Simulation summary

With r²SCAN, we obtain for Ba3Ni3As4 [No. 12] a cell volume V (160 atoms) of 3958 Å³.

With r²SCAN, we obtain for Ti9Zn3CN2 [No. 164] a cell volume of 207.8 Å³ and a number of atoms in the cell of 15.

Calculations on Rb3AuCl2 [No. 139] with HSE yield a unit cell volume of 475.8 Å³ and a number of formula units Z of 2.

With r²SCAN, we obtain for Ca2Bi [No. 139] a volume of the unit cell of 397.2 Å³, a number of formula units Z of 4 and a volume per atom of 33.10 Å³.

With GGA-PBE, we obtain for SnGeO4 [Pmn21] a unit cell volume of 133.2 Å³ and a number of atoms in the cell of 12.

Calculations on W4Cu2Ga7Al2Ge [P-42m] with r²SCAN yield a unit cell volume (16 atoms) of 231.5 Å³.

Calculations on Cs2PbZn2S4 [No. 12] with r²SCAN-L yield a cell volume V (Z = 2) of 499.0 Å³ and a volume per atom of 27.72 Å³.

Calculations on ZrRuPBr [No. 25] with GGA-PBE yield a conventional cell volume of 93.15 Å³ and a number of atoms in the cell of 4.

Calculations on Cu6AlAg [No. 65] with r²SCAN yield a unit cell volume of 201.1 Å³, a number of atoms in the cell of 16 and a volume per atom of 12.57 Å³.

With PET-OMAD-S (machine-learned potential), we obtain for KSrHfBiO6 [No. 216] a unit cell volume (40 atoms) of 561.8 Å³.

With r²SCAN, we obtain for NaCl-type hafnium carbide a unit-cell volume of 99.93 Å³ and a number of formula units Z of 4.

Calculations on rock-salt TiN [Fm-3m] with r²SCAN yield a conventional cell volume of 75.84 Å³ and a number of formula units Z of 4.

Calculations on Ca2In4Bi3 [No. 12] with r²SCAN+rVV10 yield a unit-cell volume of 509.8 Å³ and a number of atoms in the cell of 18.

Calculations on SnCl2 (stannous chloride) [No. 225] with vdW-DF-cx yield a unit cell volume (Z = 4) of 321.2 Å³.

Calculations on 2H delafossite copper aluminum oxide with GGA-PBEsol yield a unit cell volume (Z = 2) of 79.42 Å³.

With PET-MAD-S 1.6+D3(BJ) (machine-learned potential), we obtain for Sn3S4Se2 [No. 156] a unit cell volume of 215.0 Å³, a number of formula units Z of 1 and a volume per atom of 23.89 Å³.